DFT results

Al2 Ba1 Mg9 (space group #141) was studied in DFT-r2SCAN, where its plasma energy equals 2.87 eV, its square root of the mean-square Fermi velocity equals 3.96 ×10⁵ m/s, its ρ0λ product equals 25.8 ×10⁻¹⁶ Ω m², its smallest intraband plasma frequency equals 2.54 eV, its maximum Drude plasma frequency equals 3.44 eV and its ρ0λ along the best axis equals 19.5 ×10⁻¹⁶ Ω m².
Within DFT-r2SCAN, ternary skutterudite Ge3Ir2S3 (space group R-3) is found to have an average net Bader charge per Ge atom of 0.82 e, an average net Bader charge per Ir atom of -0.22 e and an average net Bader charge per S atom of -0.67 e.
InTaS2 (space group P-6m2) was studied in DFT-r2SCAN, where its bulk elastic modulus equals 58 GPa.
Within DFT-HSE06, H_i in Al1 Pd2 Sb1 Ti2 (space group #122) is found to have a trap level Et − Ev (0/1+) of 0.75 eV, a trap depth Ec − Et (0/1+) of 0.11 eV, a trap level Et − Ev (1−/0) of 0.85 eV and a trap depth Ec − Et (1−/0) of 0.02 eV.
Within DFT-HSE06, C4H6ClLiN2 (space group Pca21) is found to have a computed energy gap of 6.15 eV.
Bi2O2Se (bismuth oxyselenide) (space group #139) (+2% (100) biaxial strain) was studied in DFT-r2SCAN, where its min. optical phonon freq. at Γ (imag. as negative) equals -46.39 cm-1.
Within DFT-r2SCAN, As1 Rh1 V1 (space group #62) is found to have a magnetization M of 0.00 Bohr magnetons per atom.
Y2Se3 (diyttrium triselenide) (space group #167) (with the lattice vectors of La2Se3) was studied in B3PW91, where its computed energy gap equals 3.29 eV.
Within AM05, Ba1 Ca2 O3 (space group #71) (with the lattice vectors of BaSr2O3) is found to have a computed minimum direct band gap of 2.485 eV.
Mo1 N4 Na2 Si1 (space group #82) (+1.5% (001) biaxial strain) was studied in PET-OMAD-S+D3(BJ) (machine-learned potential), where its elastic strain energy equals 2.281 meV atom⁻¹ and its average of the two in-plane principal stresses (tension taken as positive) equals 1.822 GPa.
Within r2SCAN + SOC, Ag3 O4 Ru1 (space group #91) is found to have a magnetocrystalline anisotropy energy per unit volume of -1.12 MJ/m³ and a MCA energy of -0.75 meV per magnetic atom.
Bi1 Ir1 P1 (space group #14) was studied in DFT-r2SCAN, where its upper limit of the phonon spectrum equals 454 cm-1, its ⟨ωph⟩ equals 200 cm-1, its ΘD from the first moment of the phonon DOS equals 383 K, its widest gap in the phonon density of states equals 93 cm-1, its ZPVE equals 37.2 meV atom⁻¹ and its cv at 298 K equals 0.157 kJ/(kg K).
Ce1 Ir2 Si1 (space group #141) was studied in DFT-r2SCAN, where its bulk elastic modulus equals 170 GPa.
Within r2SCAN + SOC, H2 Rb1 Sb1 Zn2 (space group #63) is found to have a spin splitting of the valence band of 0.00 meV, a coefficient α of the SOC-induced valence-band spin splitting of 0.00 eV Å, a magnitude of the conduction-band spin splitting of 0.00 meV and a spin-splitting coefficient α for conduction electrons of 0.00 eV Å.
Within HSE12s, Mo1 Ni7 (space group #187) is found to have an atomic volume of 10.9 Å³/atom.
Within HISS, Ir1 Ni2 (space group #187) (remark: doubtful: the cell isn't fully relaxed; without LO-TO splitting) is found to have a maximum zone-center phonon frequency (no LO-TO splitting) of 405 cm-1.
Ce1 Cr1 O6 Pb2 (space group #14) was studied in r2SCAN+U, where its average QTAIM atomic volume of Pb equals 20.6 Å^3, its average QTAIM atomic volume of Ce equals 15.1 Å^3, its average QTAIM atomic volume of Cr equals 6.9 Å^3 and its average QTAIM atomic volume of O equals 12.8 Å^3.
O_N in rock-salt aluminium nitride was studied in r2SCAN with HSE06 band edges, where its unpaired-spin count for q = +1 equals 0.00, its unpaired-spin count for q = 0 equals 1 and its unpaired-spin count for q = -1 equals 0.00.
Within DFT-r2SCAN, Nb6 Pd1 Ta5 (space group #71) is found to have an EFG Vzz (Pd) of -1.04 ×10²¹ V/m², a (Vxx − Vyy)/Vzz at the Pd site of 0.26, a Pd NQCC (absolute value) of 16.5 MHz and a highest nuclear quadrupole resonance frequency of palladium of 4.90 MHz.
Ge1 Rh1 Te3 (space group #148) (at a temperature of 300 K) was studied in r2SCAN+rVV10, where its phonon frequency at which cumulative κ_lat reaches 50% of the total equals 32 cm-1 and its phonon frequency at which cumulative κ_lat reaches 90% of the total equals 68 cm-1.
Cu2 Na3 S6 U1 (space group #12) was studied in DFT-r2SCAN, where its magnitude of the Cu spin magnetic moment with spin-orbit coupling equals 0.22 μ_B and its spin contribution to the total magnetic moment with SOC equals 0.97 μB per formula unit.
Within DFT-PBEsol, Al2 As3 In4 Sb3 (space group #115) is found to have a reflectance at 589 nm of 40.32 %, a n(589 nm) of 4.028, a n(193 nm) of 0.812 and an extinction coefficient at 193 nm of 2.185.
Within DFT-r2SCAN, SrB6 (strontium boride) (space group #221) is found to have a B 2p orbital occupancy per atom of 2.5 and an occupied B 2p band center relative to the Fermi level of -4.34 eV.
S2 Sb2 Te1 (space group #166) ((0001) biaxial strain, ε∥ = +1.5%, ε⊥ = 0) was studied in DFT (LDA), where its computed minimum direct band gap equals 0.755 eV.
Within DFT-r2SCAN, Au1 Cr1 Pt2 (space group #123) is found to have a m(Cr) of 3.37 μ_B, a m(Pt) of -0.08 μ_B and a m(Au) of 0.04 μ_B.
Within r2SCAN+rVV10, a film of Rb2O(111) on hexagonal MoTe2(0001), lattice match 2 is found to have an interface separation energy of 0.345 J/m^2, a shortest distance across the interface of 3.60 Å and an interfacial dipole of -2.61 eV.
V_O in beta-anhydrous magnesium sulfate (8d (0.12, 0.07, 0.34), at the defect's most favourable chemical potentials) was studied in r2SCAN with HSE06 band edges (remark: further charges may be stable), where its defect formation energy with EF halfway between the VBM and CBM equals 0.78 eV.
Ca1 F6 Pb1 Rb2 (space group #225) was studied in DFT-r2SCAN, where its F 2p orbital occupancy per atom equals 5.7 and its F 2p-band center vs. VBM (occupied states) equals -2.72 eV.
Within DFT-HSE06, As1 Hg1 La1 O1 (space group #129) is found to have a computed energy gap of 0.85 eV.
Within r2SCAN+rVV10, La1 Sb1 Te1 (space group #62) is found to have a Re εr at 633 nm wavelength of 3.1 and an optical dielectric constant (imaginary part, 633 nm) of 7.4.
Pd8Sn2Bi (space group C2/m) was studied in DFT-r2SCAN, where its ρλ product along the least favorable axis equals 16.2 ×10⁻¹⁶ Ω m².
Cu6 Pt1 Zn2 (space group #12) was studied in DFT-r2SCAN, where its EFG Vzz (Zn) equals 2.23 ×10²¹ V/m², its (Vxx − Vyy)/Vzz at the Zn site equals 0.11, its Zn NQCC (absolute value) equals 6.58 MHz and its highest nuclear quadrupole resonance frequency of zinc equals 1.97 MHz.